compound; space group; functional; remark; result
cubic perovskite cesium cadmium bromide; Pm-3m; PBEsol; -; conventional cell volume (Z = 1) 165.0 Å³
In4N3P; Pm; GFN1-xTB (tight binding); -; "volume of the conventional unit cell 156.9 Å³; number of atoms in the cell 8"
SnCsBO3; P213; r2SCAN; -; unit-cell volume (24 atoms) 508.1 Å³
Sn2SF2; Imm2; rev-vdW-DF2; -; unit cell volume (Z = 2) 202.1 Å³
PtSn2VSe8; P-3m1; rev-vdW-DF2; -; cell volume (Z = 1) 280.1 Å³
ZrGe3O8; C222; SevenNet-l3i5+D3(BJ) (machine-learned potential); -; volume of the conventional unit cell (24 atoms) 280.5 Å³
NbW8; I4/mmm; r2SCAN; -; volume of the conventional unit cell (18 atoms) 290.0 Å³
HfSc7O4N4; R-3m; r2SCAN; -; "volume of the conventional unit cell (hexagonal axes) 538.1 Å³; number of atoms in the cell 48"
ZnCuS2; P3m1; SevenNet-l3i5 (machine-learned potential); -; unit cell volume (4 atoms) 75.98 Å³
AlFeMnV; F-43m; r2SCAN; doubtful; "cell volume (Z = 4) 188.3 Å³; volume per atom 11.77 Å³"
V2FeO6; Pnnm; r2SCAN; -; "cell volume V 179.6 Å³; number of formula units Z 2; volume per atom 9.980 Å³"
Ti3AgN; Cmcm; r2SCAN; -; "volume of the conventional unit cell 284.6 Å³; number of atoms in the cell 20"
PbSn; P4/mmm; LAK; -; "unit cell volume 65.12 Å³; number of formula units Z 1"
NbTaO5; I4mm; SevenNet-l3i5 (machine-learned potential); -; "cell volume V 272.7 Å³; number of formula units Z 2"
Ga2Y2Sc3N7; R3m; PBEsol; -; "unit cell volume (hexagonal axes, Z = 3) 484.8 Å³; volume per atom 11.54 Å³"
CuIn3P2Se2; P-4m2; MS1; -; unit cell volume (Z = 1) 203.2 Å³
In4ZnCdLi4Se4S6; P21/m; r2SCAN; -; "cell volume V 966.8 Å³; number of formula units Z 2"
Zr3Hf3N6S2O; Cm; MACE-MPA-0+D3(BJ) (machine-learned potential); -; "unit cell volume (30 atoms) 398.6 Å³; volume per atom 13.29 Å³"
La4RuAu3; Pmm2; r2SCAN; -; unit cell volume (Z = 1) 213.7 Å³
PtSr3; R-3c; MACE-MPA-0 (machine-learned potential); -; "cell volume (hexagonal axes) 1035 Å³; number of atoms in the cell 24"
Mo3WTa2N4; P4mm; MACE-MPA-0 (machine-learned potential); -; "volume of the conventional unit cell 116.9 Å³; number of formula units Z 1"
Ni2Rb6O5; P42/mnm; PBE+U; -; "unit cell volume (26 atoms) 589.7 Å³; volume per atom 22.68 Å³"
potassium dihydrogen vanadate; P212121; r2SCAN; -; "volume of the conventional unit cell 427.8 Å³; number of formula units Z 4"
InBrI2; Cm; r²SCAN+D3(BJ); -; unit cell volume (Z = 2) 333.5 Å³
O-phase AlNbTi2; -; r2SCAN; -; volume of the unit cell (16 atoms) 268.0 Å³
Sc2BaF8; Fm-3m; r2SCAN; -; unit cell volume (44 atoms) 1183 Å³
Al3CuNbTi; R3m; PBEsol; -; "volume of the conventional unit cell (hexagonal axes) 267.5 Å³; number of formula units Z 3"
Tl2SiCl6; Fm-3m; N12; -; "volume of the unit cell 936.6 Å³; number of formula units Z 4"
ZnCuO2; F-43m; PBE; -; "unit cell volume 767.0 Å³; number of formula units Z 16; volume per atom 11.98 Å³"
Sn4B2TeSe; P-6m2; LDA; -; "unit cell volume 159.1 Å³; number of formula units Z 1"
Ru2CaGe2; I4/mmm; r2SCAN; -; unit cell volume (10 atoms) 180.5 Å³
BaCaTe2; R-3m; HSE06; -; "unit cell volume (hexagonal axes) 453.4 Å³; number of formula units Z 3; volume per atom 37.78 Å³"